First-principles data

crystal & space group & system & functional & remark & result \\
\hline
LiBaTiH6 & F-43m & - & PBE & - & D$_{calc}$ 2.668 g cm⁻³; mean nearest-neighbour (NN) spacing 2.006 Å; cell parameter a 7.902 Å; average distance from the Ba site to its 12 nearest neighbors 2.795 Å \\
rock-salt SnAs & Fm-3m & at 3 GPa & r2SCAN & without LO-TO splitting & highest optical phonon frequency at Γ 100 1/cm \\